Crystal  Symmetry  Case  Functional  Remark  Result  expt.
Ca8Y  I4/mmm  -  r2SCAN  -  convex hull distance ΔE_hull 52 meV/atom; crystal binding energy relative to isolated atoms 2.26 eV atom⁻¹; DOS at the Fermi level 1.16 per eV per atom; bare linear specific-heat coefficient γb 24.66 mJ/(mol K²); volumetric mass density 1.81 g/cm³  -
MgTiCu4Zn2  P4/mmm  -  r2SCAN  -  convex hull distance ΔE_hull 55 meV/atom; crystal binding energy relative to isolated atoms 3.24 eV atom⁻¹; DOS at the Fermi level 0.42 per eV per atom; bare linear specific-heat coefficient γb 7.84 mJ/(mol K²); volumetric mass density 7.10 g/cm³  -
CoNiGeO₄  Imma  -  r2SCAN+U  -  constant-volume heat capacity (Cv, 50 K) 11.9 J/(mol K); constant-volume heat capacity (Cv, 100 K) 46.2 J/(mol K); constant-volume heat capacity (Cv, 200 K) 101.5 J/(mol K); constant-volume heat capacity (Cv, 298 K) 130.9 J/(mol K); constant-volume heat capacity (Cv, 600 K) 161.0 J/(mol K); constant-volume heat capacity (Cv, 1000 K) 169.4 J/(mol K)  -
NbNa₃O₄  C2/m  -  r2SCAN  -  S_vib at 50 K 8.8 J/(mol K); S_vib at 100 K 37.6 J/(mol K); S_vib at 200 K 106.4 J/(mol K); S_vib at 298 K 164.8 J/(mol K); S_vib at 600 K 288.0 J/(mol K); S_vib at 1000 K 386.4 J/(mol K)  -
Rh₂YCa  Fm-3m  -  PBEsol+DMFT  -  electronic specific heat coefficient 3.332 mJ/(mol K²)  -
RhYSi₃  Cmmm  -  r2SCAN  -  convex hull distance ΔE_hull 43 meV/atom; crystal binding energy relative to isolated atoms 5.49 eV atom⁻¹; DOS at the Fermi level 0.43 per eV per atom; bare linear specific-heat coefficient γb 5.10 mJ/(mol K²); volumetric mass density 5.19 g/cm³  -
CuCo (10-11)  R-3m  d_slab = 6.4 Å  PBEsol+DMFT  -  electronic specific heat coefficient 25.08 mJ/(mol K²)  -
Fe₂Zr₄N  Fd-3m  -  r2SCAN  -  constant-volume heat capacity (Cv, 50 K) 37.1 J/(mol K); constant-volume heat capacity (Cv, 100 K) 95.2 J/(mol K); constant-volume heat capacity (Cv, 200 K) 142.1 J/(mol K); constant-volume heat capacity (Cv, 298 K) 157.5 J/(mol K); constant-volume heat capacity (Cv, 600 K) 170.1 J/(mol K); constant-volume heat capacity (Cv, 1000 K) 172.9 J/(mol K)  -
Ti2Rh  I4/mmm  -  r2SCAN  -  constant-volume heat capacity (Cv, 50 K) 10.8 J/(mol K); constant-volume heat capacity (Cv, 100 K) 37.2 J/(mol K); constant-volume heat capacity (Cv, 200 K) 61.2 J/(mol K); constant-volume heat capacity (Cv, 298 K) 68.1 J/(mol K); constant-volume heat capacity (Cv, 600 K) 73.2 J/(mol K); constant-volume heat capacity (Cv, 1000 K) 74.1 J/(mol K)  -
Ga₂Co₂LaB  P4/mmm  -  r2SCAN  -  convex hull distance ΔE_hull 81 meV/atom; crystal binding energy relative to isolated atoms 4.63 eV atom⁻¹; DOS at the Fermi level 0.39 per eV per atom; bare linear specific-heat coefficient γb 5.46 mJ/(mol K²); volumetric mass density 7.45 g/cm³  -
Cu₁₀Ni₂Y  Fmmm  -  r2SCAN  -  convex hull distance ΔE_hull 27 meV/atom; crystal binding energy relative to isolated atoms 4.11 eV atom⁻¹; DOS at the Fermi level 0.47 per eV per atom; bare linear specific-heat coefficient γb 14.4 mJ/(mol K²); volumetric mass density 8.48 g/cm³  -
La6MgIn  P4/mmm  -  r2SCAN  -  convex hull distance ΔE_hull 94 meV/atom; crystal binding energy relative to isolated atoms 3.60 eV atom⁻¹; DOS at the Fermi level 1.20 per eV per atom; bare linear specific-heat coefficient γb 22.72 mJ/(mol K²); volumetric mass density 6.04 g/cm³  -
IrRh2Pt  I4/mmm  -  PBEsol+DMFT  -  electronic specific heat coefficient 12.108 mJ/(mol K²)  -
In₂WTi₅  I4/mmm  -  r2SCAN  -  convex hull distance ΔE_hull 14 meV/atom; crystal binding energy relative to isolated atoms 4.72 eV atom⁻¹; DOS at the Fermi level 0.56 per eV per atom; bare linear specific-heat coefficient γb 10.48 mJ/(mol K²); volumetric mass density 7.63 g/cm³; formation energy with SOC -0.190 eV atom⁻¹  -
Mo2H  I41/amd  on the lattice of V2H  PBEsol+DMFT  -  electronic specific heat coefficient 4.914 mJ/(mol K²)  -
amorphous Ge38Sn5Se57  -  -  r2SCAN+rVV10  a learned potential made the glass  vibrational entropy (300 K) 4.91 k_B per atom; zero point energy EZP 26.2 meV/atom  -
CdBeSi₂As₄  I-4  -  r2SCAN  -  constant-volume heat capacity (Cv, 50 K) 44.8 J/(mol K); constant-volume heat capacity (Cv, 100 K) 95.2 J/(mol K); constant-volume heat capacity (Cv, 200 K) 151.2 J/(mol K); constant-volume heat capacity (Cv, 298 K) 174.4 J/(mol K); constant-volume heat capacity (Cv, 600 K) 192.8 J/(mol K); constant-volume heat capacity (Cv, 1000 K) 196.8 J/(mol K)  -
Th3P4-type Nd₃Te₄  -  -  r2SCAN+rVV10  4f levels left out  convex hull distance ΔE_hull 41 meV/atom; DOS at the Fermi level 0.67 per eV per atom; bare linear specific-heat coefficient γb 11.06 mJ/(mol K²); volumetric mass density 7.30 g/cm³; formation energy with SOC -1.684 eV atom⁻¹  density = 7.41 g/cm³ (cubic, theoretical density)
Re₃P₄  C2/m  -  r2SCAN  -  constant-volume heat capacity (Cv, 50 K) 23.1 J/(mol K); constant-volume heat capacity (Cv, 100 K) 71.4 J/(mol K); constant-volume heat capacity (Cv, 200 K) 129.5 J/(mol K); constant-volume heat capacity (Cv, 298 K) 151.2 J/(mol K); constant-volume heat capacity (Cv, 600 K) 168.0 J/(mol K); constant-volume heat capacity (Cv, 1000 K) 172.2 J/(mol K)  -
Sn₂CuAs₃  Cc  -  r2SCAN+rVV10  -  constant-volume heat capacity (Cv, 50 K) 52.2 J/(mol K); constant-volume heat capacity (Cv, 100 K) 100.2 J/(mol K); constant-volume heat capacity (Cv, 200 K) 133.2 J/(mol K); constant-volume heat capacity (Cv, 298 K) 141.6 J/(mol K); constant-volume heat capacity (Cv, 600 K) 147.6 J/(mol K); constant-volume heat capacity (Cv, 1000 K) 148.8 J/(mol K)  -
TiNi2Al2  R3m  -  PBEsol+DMFT  -  electronic specific heat coefficient 10.370 mJ/(mol K²)  -
Al₂CuW  Cmmm  -  r2SCAN  -  convex hull distance ΔE_hull 111 meV/atom; crystal binding energy relative to isolated atoms 4.84 eV atom⁻¹; DOS at the Fermi level 0.36 per eV per atom; bare linear specific-heat coefficient γb 3.40 mJ/(mol K²); volumetric mass density 8.71 g/cm³; formation energy with SOC -0.073 eV atom⁻¹  -
AuPtCa₂N  P4/mmm  -  r2SCAN  -  convex hull distance ΔE_hull 56 meV/atom; crystal binding energy relative to isolated atoms 4.45 eV atom⁻¹; DOS at the Fermi level 0.40 per eV per atom; bare linear specific-heat coefficient γb 4.65 mJ/(mol K²); volumetric mass density 8.40 g/cm³; formation energy with SOC -0.825 eV atom⁻¹  -
AlMnSm₃S₇  P6₃  -  r2SCAN  -  S_vib at 50 K 37 J/(mol K); S_vib at 100 K 116 J/(mol K); S_vib at 200 K 259 J/(mol K); S_vib at 298 K 364 J/(mol K); S_vib at 600 K 562 J/(mol K); S_vib at 1000 K 713 J/(mol K)  -